First-principles data

crystal  space group  functional  remark  result
GaAl3PN2As  Pm  GGA-PBEsol  -  volume of the unit cell 122.6 Å³; number of formula units Z 1; volume per atom 15.32 Å³
ZrCo5 intermetallic  P6/mmm  HSEsol  doubtful  unit cell volume (6 atoms) 77.78 Å³; volume per atom 12.96 Å³
Cd4Ag5 intermetallic  I4/mmm  GGA-PBEsol  -  unit cell volume (18 atoms) 325.4 Å³
LiZnN  F-43m  r²SCAN+D3  -  cell volume (Z = 4) 112.8 Å³
lithium lutetium manganese oxide (LiLuMnO3)  Cmcm  r²SCAN+U  -  volume of the conventional unit cell (24 atoms) 346.8 Å³
AlSF  Amm2  rev-vdW-DF2  -  volume of the unit cell (Z = 2) 114.0 Å³; volume per atom 19.00 Å³
W3Tc intermetallic  Pm-3n  r²SCAN  -  unit-cell volume (8 atoms) 123.7 Å³
MnZn3Te2Se2  Cmm2  HSE  not the ground state  conventional cell volume 429.9 Å³; number of formula units Z 2
Ca2HgTl intermetallic  Fm-3m  r²SCAN  -  unit-cell volume (16 atoms) 440.8 Å³
B2 NiAl  Pm-3m  AM05  -  unit-cell volume (2 atoms) 23.51 Å³; volume per atom 11.76 Å³
HfWTi2O8  P-4m2  GGA-PBE  -  cell volume V (Z = 1) 151.3 Å³
CoIn4  I4/mmm  AM05  -  volume of the conventional unit cell 223.4 Å³; number of formula units Z 2
V2AuS4  Imm2  GGA-PBEsol  -  cell volume V 255.0 Å³; number of atoms in the cell 14
platinum palladium silicide (Pt2PdSi)  Fmmm  MACE-MPA-0 (machine-learned potential)  -  unit cell volume 474.1 Å³; number of formula units Z 8
Ga3AlN2As2  Cm  PET-OMAD-S (machine-learned potential)  -  unit cell volume 259.1 Å³; number of formula units Z 2
SnICl  Pca21  r²SCAN+rVV10  -  unit cell volume 390.6 Å³; number of atoms in the cell 12
LaY3Ag2 intermetallic  P4/mmm  GGA-PBEsol  -  cell volume V 157.9 Å³; number of formula units Z 1; volume per atom 26.31 Å³
Sr2Rh7P6  P-421m  r²SCAN  -  conventional cell volume 507.3 Å³; number of formula units Z 2; volume per atom 16.91 Å³
ZrSnGeSiO8  I-4  GGA-PBEsol  -  cell volume (24 atoms) 243.1 Å³; volume per atom 10.13 Å³
La2Pd5PtGa intermetallic  Cm  MACE-MPA-0 (machine-learned potential)  -  conventional cell volume (Z = 2) 351.6 Å³; volume per atom 19.54 Å³
MnWSi2  Amm2  GGA-PBEsol  -  cell volume V 103.6 Å³; number of formula units Z 2
barium molybdenum sulfide (BaMoS3)  Pm-3m  GGA-PBEsol  -  unit cell volume (5 atoms) 106.8 Å³
Pt3Cd  Pm-3m  LAK  -  unit cell volume 68.34 Å³; number of atoms in the cell 4
AgFeSiO4  I-4  r²SCAN+rVV10  -  unit cell volume (14 atoms) 192.8 Å³
Ga5PAs3Sb  R3m  r²SCAN  -  volume of the unit cell (hexagonal axes) 702.1 Å³; number of atoms in the cell 30
strontium iron oxide (Sr2Fe2O5)  P4/mmm  SevenNet-l3i5 (machine-learned potential)  -  unit cell volume (9 atoms) 119.6 Å³; volume per atom 13.28 Å³
Mn2Co2Ni2InAl  P-4m2  r²SCAN  -  unit cell volume 101.2 Å³; number of formula units Z 1
lithium calcium germanide (Li2CaGe)  Fm-3m  HSEsol  -  conventional cell volume 280.6 Å³; number of formula units Z 4
Li5O(O2)F  P3m1  r²SCANh  -  conventional cell volume 78.57 Å³; number of formula units Z 1
rubidium zirconium titanium antimonide (Rb4ZrTiSb4)  I222  PET-OMat-S (machine-learned potential)  -  volume of the unit cell (20 atoms) 863.9 Å³
VSn2 intermetallic  Fddd  HSEsol  -  unit-cell volume 924.6 Å³; number of atoms in the cell 48
Sn8Te5S3  Cm  r²SCAN+rVV10  -  unit cell volume (32 atoms) 956.6 Å³